Simulation summary

[DFT (r2SCAN)] triclinic La1 Nb1 O6 Te1 (space group P-1), Nb/Te site exchange, charge: 0: energy to exchange two nearby atoms = 1.18 eV
[r2SCAN+rVV10 shifted to the HSE06 gap] hexagonal Mo1 Te6 W2 (space group P-6m2): refractive index at long wavelengths = 3.72, electronic permittivity = 13.9, refractive index at 589 nm = 4.46, birefringence at long wavelengths = 0.802, birefringence at 589 nm = 1.165, onset of direct absorption at 1 per μm = 1.43 eV